Simulation summary

Ra₂YPaO₆ (space group P4/mnc, #128) | r2SCAN | conventional cell volume (20 atoms) 347.2 Å³ | volume per atom 17.36 Å³
TaW2Si6 (space group C2/m) | r2SCAN | volume of the unit cell (18 atoms) 247.6 Å³
Au₄Al (space group I4/m, #87) | optPBE-vdW | volume of the conventional unit cell 176.6 Å³ | number of atoms in the cell 10
MnFeC₂O₆ (space group R-3, #148) | r²SCAN+rVV10 | unit cell volume (hexagonal axes) 293.6 Å³ | number of formula units Z 3 | volume per atom 9.787 Å³
Zr5C4O (space group Immm) | HSE06 | unit-cell volume 254.8 Å³ | number of atoms in the cell 20
CsRbPdGe2 (space group P-6m2) | HSE06 | volume of the unit cell (5 atoms) 228.6 Å³ | volume per atom 45.72 Å³
Ca₃NF₃ (space group Pm-3m, #221) | r2SCAN | cell volume V 109.2 Å³ | number of formula units Z 1 | volume per atom 15.60 Å³
CaLuLiS₃ (space group C2/m, #12) | r²SCAN+rVV10 | unit cell volume (Z = 4) 485.5 Å³ | volume per atom 20.23 Å³